Calculated properties

Crystal & Space group & Functional & Result \\
\hline
Ru5AuGa6 & Immm, orthorhombic & r2SCAN & mean Bader charge on ruthenium atoms -0.57 e; mean Bader charge on gold atoms -0.69 e; mean Bader charge on gallium atoms 0.59 e \\
LaMg3In4 & P4/mmm & r2SCAN & mean Bader charge on lanthanum atoms 1.13 e; mean Bader charge on magnesium atoms 1.31 e; mean Bader charge on indium atoms -1.27 e \\
Pd5CuSb & P4/mmm, tetragonal & r2SCAN & mean Bader charge on palladium atoms -0.20 e; mean Bader charge on copper atoms 0.30 e; mean Bader charge on antimony atoms 0.71 e \\
La4Rh12B3As & Im-3m, cubic & r2SCAN & mean Bader charge on lanthanum atoms 1.54 e; mean Bader charge on rhodium atoms -0.49 e; mean Bader charge on boron atoms -0.03 e; mean Bader charge on arsenic atoms -0.16 e \\
BaZn2In2 & P4/nmm, tetragonal & r2SCAN & mean Bader charge on barium atoms 1.23 e; mean Bader charge on zinc atoms -0.31 e; mean Bader charge on indium atoms -0.30 e \\
CsCe2CuTe4 & Cmcm, orthorhombic & r²SCAN+rVV10 & mean Bader charge on cesium atoms 0.76 e; mean Bader charge on cerium atoms 1.69 e; mean Bader charge on copper atoms 0.20 e; mean Bader charge on tellurium atoms -1.08 e \\
ScHfFeRh & P4mm, tetragonal & r2SCAN & mean Bader charge on scandium atoms 1.50 e; mean Bader charge on hafnium atoms 1.42 e; mean Bader charge on iron atoms -1.34 e; mean Bader charge on rhodium atoms -1.59 e \\
CsLiSrI4 & P2_1/m, monoclinic & r²SCAN+rVV10 & mean Bader charge on cesium atoms 0.84 e; mean Bader charge on lithium atoms 0.88 e; mean Bader charge on strontium atoms 1.57 e; mean Bader charge on iodine atoms -0.82 e \\
BaMnAl4 & Pmma & r2SCAN & mean Bader charge on barium atoms 1.12 e; mean Bader charge on manganese atoms -2.37 e; mean Bader charge on aluminum atoms 0.31 e \\
Sr2Rh3Ir & R-3m, rhombohedral & r2SCAN & mean Bader charge on strontium atoms 1.30 e; mean Bader charge on rhodium atoms -0.59 e; mean Bader charge on iridium atoms -0.84 e \\
ScPt6Zn5 & Cmmm, orthorhombic & r2SCAN & mean Bader charge on scandium atoms 1.69 e; mean Bader charge on platinum atoms -0.79 e; mean Bader charge on zinc atoms 0.62 e \\
ordered Hf0.5Zr0.5Al & P4/mmm, tetragonal & r2SCAN & mean Bader charge on hafnium atoms 0.63 e; mean Bader charge on zirconium atoms 0.77 e; mean Bader charge on aluminum atoms -0.70 e \\
Sc2MnZn16 & R3m & r2SCAN & mean Bader charge on scandium atoms 1.53 e; mean Bader charge on manganese atoms 0.38 e; mean Bader charge on zinc atoms -0.21 e \\
Ba2ZrSe4 & I4/mmm, tetragonal & r²SCAN+rVV10 & mean Bader charge on barium atoms 1.50 e; mean Bader charge on zirconium atoms 2.05 e; mean Bader charge on selenium atoms -1.26 e \\
In2Bi & Fmmm, orthorhombic & r²SCAN+rVV10 & mean Bader charge on indium atoms 0.10 e; mean Bader charge on bismuth atoms -0.21 e \\
Sr3MgCu3 & Cmcm, orthorhombic & r2SCAN & mean Bader charge on strontium atoms 1.21 e; mean Bader charge on magnesium atoms 0.64 e; mean Bader charge on copper atoms -1.42 e \\
CeTe & Pm-3m & r²SCAN+rVV10 & mean Bader charge on cerium atoms 1.25 e; mean Bader charge on tellurium atoms -1.25 e \\
CaMgIr2Ga2 & P-3m1, trigonal & r2SCAN & mean Bader charge on calcium atoms 1.44 e; mean Bader charge on magnesium atoms 1.61 e; mean Bader charge on iridium atoms -1.69 e; mean Bader charge on gallium atoms 0.17 e \\
RhPtCuGa & F-43m, cubic & r2SCAN & mean Bader charge on rhodium atoms -0.33 e; mean Bader charge on platinum atoms -0.77 e; mean Bader charge on copper atoms 0.31 e; mean Bader charge on gallium atoms 0.80 e \\
Mg8Pt2Si & Immm & r2SCAN & mean Bader charge on magnesium atoms 1.50 e; mean Bader charge on platinum atoms -4.41 e; mean Bader charge on silicon atoms -3.20 e \\
C15H12N6OPbS2 & P-1 & r²SCAN+rVV10 & mean Bader charge on lead atoms 1.41 e; mean Bader charge on carbon atoms 0.34 e; mean Bader charge on oxygen atoms -1.23 e; mean Bader charge on nitrogen atoms -1.20 e; mean Bader charge on hydrogen atoms 0.13 e; mean Bader charge on sulfur atoms 0.17 e \\
Ba2Ga2Al & C2/m & r2SCAN & mean Bader charge on barium atoms 1.08 e; mean Bader charge on gallium atoms -1.13 e; mean Bader charge on aluminum atoms 0.09 e \\
Y3Ag4MnS8 & C2/m, monoclinic & r2SCAN & mean Bader charge on silver atoms 0.49 e; mean Bader charge on yttrium atoms 2.03 e; mean Bader charge on manganese atoms 1.33 e; mean Bader charge on sulfur atoms -1.17 e \\
FeNi3 & I4/mmm, tetragonal & r2SCAN & mean Bader charge on iron atoms 0.50 e; mean Bader charge on nickel atoms -0.17 e \\